Calculated properties

[GGA-PBEsol] SnTi2 (I4/mmm), shear strain of +1.2% between the [001] and [100] directions: lowest optical phonon frequency at Γ (imaginary shown as negative) = 193.8 1/cm
[MS0] Ta4NbW (C2/m): density of states N(E) averaged over approximately EF ± 0.2 eV = 1.097 states/eV per atom
[r2SCAN+rVV10] trigonal Ge2As2Te5(0001) on top of SiO2(001) (P41212): separation work = 0.86 J m⁻², shortest interatomic distance across the interface = 2.48 Å, dipole potential step across the interface = -2.73 eV
[r²SCAN] Co13Zn3 (Amm2): bare plasma frequency ωpl = 5.55 eV, square root of the mean-square Fermi velocity = 4.33 ×10⁵ m/s, ρλ = 11.4 ×10⁻¹⁶ Ω m², lowest Drude plasma frequency = 5.48 eV, max. plasma freq. = 5.62 eV, ρ × λ (best axis) = 9.67 ×10⁻¹⁶ Ω m²
[r²SCAN] Sn2CaBa (Cmcm): interband ε2 at 3 eV = 12, interband ε2 at 5 eV = 6.1
[r²SCAN] TaInZn2N4 (Pmn21): zinc 3d occupation number per atom = 10, occupied Zn 3d band center relative to the valence band maximum = -5.20 eV, indium 5s occupation number per atom = 0.8, occupied In 5s band center relative to the valence band maximum = -6.72 eV, indium 5p occupation number per atom = 1.0, occupied In 5p band center relative to the valence band maximum = -3.27 eV
[r²SCAN] Sc3Ni3Zn8 (Immm): real part of the dielectric function at 633 nm = -11, imaginary part of the relative permittivity at 633 nm = 17
[r2SCAN+U] RuCoBa2O6 (C2/m): largest spin magnetic moment in an atom-centered sphere = 2.87 μB
[HSE06 + SOC] CuZn2AlS4 (I-42m), holes: absolute Seebeck coefficient S(T = 900 K) at doping level N = 1e+18 cm⁻³ = 782 μV K⁻¹, absolute Seebeck coefficient S(T = 900 K) at doping level N = 1e+19 cm⁻³ = 584 μV K⁻¹, absolute Seebeck coefficient S(T = 900 K) at doping level N = 1e+20 cm⁻³ = 388 μV K⁻¹, absolute Seebeck coefficient S(T = 900 K) at doping level N = 1e+21 cm⁻³ = 204 μV K⁻¹
[r²SCAN] GaZn3Ba2 (Cm): real part of the dielectric function at 633 nm = -2.1, imaginary part of the relative permittivity at 633 nm = 17
[PBEsol+SOC] FeMnSe2 (P-4m2): calculated energy gap = 0.00 eV
[HSE] Ge2SiAs3 (C2/m), Sn on As's site, site 4i at 0.34 0 0.95: trap level Et − Ev (0/−) = 0.04 eV, trap depth Ec − Et (0/−) = 1.06 eV